P-Cu2MoS4, copper self-interstitial (Cu_i), in the growth that favours it most | r2SCAN+rVV10 with HSE06 band edges | formation energy with Fermi level in mid gap: 0.31 eV
orthorhombic SrSc2TiO6 [Pmn21, #31], neutral interstitial hydrogen (H_i), 40-atom cell | SOGGA | net spin moment of the cell: 1 μB | largest spin moment on one atom: 0.649 μB
VMo2AlN4 [P3m1] | hybrid DFT (HSE06) (remark: doubtful: it includes the strain energy of another functional's geometry) | formation energy: -0.64 eV per atom
cubic gallium arsenide (100)/cubic zinc selenide (100) junction, lattice match 2 | hybrid DFT (HSE06) | valence offset (film less substrate): 0.58 eV; vs experimental value: the interface of GaAs with ZnSe: valence band offset 0.96 eV (in size)
triclinic Ga6N2P2SbAs [P1, #1] | DFT (r2SCAN) | volume: 18.4 Å³ per atom
CsBeBr3 [R3m], neutral Br vacancy, 35-atom cell | N12 | net spin moment of the cell: 1 μB | largest spin moment on one atom: 0.166 μB
orthorhombic Sr3Al2Si2 [Immm, #71] | DFT (r2SCAN) | plasma energy: 2.3 eV | root mean square Fermi speed: 0.47 ×10⁶ m/s | states of both spins at Fermi level: 0.26 per eV per atom | electron phonon coupling lambda: 0.26 | transport electron phonon coupling: 0.27 | phonon energy below which half of the transport coupling lies: 20 meV
Sr5Mn3O12F [P63/m] | r2SCAN+U shifted to the HSE06 gap | refractive index at long wavelengths: 1.90 | electronic permittivity: 3.61 | refractive index at 589 nm: 1.96 | birefringence at long wavelengths: 0.004 | birefringence at 589 nm: 0.002 | Abbe number: 21
CeAc4N5 [I4] | DFT (r2SCAN) | field gradient Vzz (Ac): -12.7 ×10²¹ V/m² | field gradient's asymmetry (Ac): 0.79
monoclinic KBe2GaF8 [C2/m, #12] | DFT (r2SCAN) | formation energy: -3.25 eV per atom
monoclinic BaBOF3 [P21/c, #14] | DFT (r2SCAN) | field gradient Vzz (Ba): 7.18 ×10²¹ V/m² | field gradient's asymmetry (Ba): 0.29 | quadrupole coupling size (Ba): 41.0 MHz | highest NQR line (Ba): 20.8 MHz | field gradient Vzz (B): -1.12 ×10²¹ V/m² | field gradient's asymmetry (B): 0.72
tetragonal Cs2KCrBrCl5 [I4mm, #107] | DFT (r2SCAN) | electron effective mass: 1.28 electron masses